Simulation summary

Task: estimate the HSE06 result for rhombohedral AgAuIr$_2$O$_4$ (space group R$\bar{3}$m, no. 166).
Answer: theoretical band gap E$_g$ 1.47 eV

Task: estimate the r2SCAN result for orthorhombic La$_3$Co$_2$Os$_6$B$_6$ (space group Fmmm, no. 69).
Answer: volume 13.6 A^3/atom

Task: estimate the PET-OMAD-S+D3(BJ) (machine-learned potential) result for a sheet of HfSSe (space group P2/m) (1 layer).
Answer: energy of cleavage 0.68 J/m²

Task: estimate the PBE result for CeRh4In3 (space group Cmmm).
Answer: volume 18.0 A^3/atom

Task: estimate the r²SCAN+rVV10 result for Ca4ZnInS4 (space group I4/mmm).
Answer: volume 24.5 A^3/atom

Q: What does r2SCAN give for hexagonal BaCuSi (space group P6$_3$/mmc, no. 194)?
A: The volumetric mass density is 5.04 g/cm³, the energy of cohesion is 3.84 eV per atom and the total DOS at the Fermi energy is 0.66 per eV per atom.

Q: What does r2SCAN give for hexagonal YbZnPb (space group P6$_3$mc, no. 186)?
A: The volumetric mass density is 10.26 g/cm³, the E$_{compound}$ − E$_{competing}$ phases is -6 meV per atom, the energy of cohesion is 2.58 eV per atom and the total DOS at the Fermi energy is 0.25 per eV per atom.

Q: What does r2SCAN give for B2 MnNi?
A: The max. atomic moment is 3.78 Bohr magnetons, the magnetization is 2.25 T, the absolute spin polarisation at the Fermi level is 39 % and the energy advantage of parallel spin alignment over the best alternative arrangement is 139 meV per magnetic atom.

Q: What does PBEsol give for wurtzite magnesium sulfide (space group P6$_3$mc, no. 186)?
A: The volumetric mass density is 2.079 g/cm³, the average nearest-neighbor distance ⟨d$_{NN}$⟩ is 2.444 Å, the a is 4.025 Å, the c lattice constant is 6.416 Å and the mean Mg-site bond distance (CN = 4) is 2.446 Å.
When MgS (cubic, Fm-3m) is measured, the density is 2.68 g/cm³ (298 K).

Task: estimate the LDA result for trigonal ordered Ga$_{0.5}$Al$_{0.5}$P (space group P3m1, no. 156).
Answer: volume 19.9 A^3/atom

Q: What does r2SCAN give for tetragonal Mg$_4$ScO$_4$N (space group I4/mmm, no. 139)?
A: The total magnetic moment per atom is 0.00 Bohr magnetons per atom.

Task: estimate the r²SCAN+rVV10 result for trigonal Hg$_3$Mn$_2$Se$_3$ (space group P$\bar{3}$m1, no. 164).
Answer: volume 23.3 A^3/atom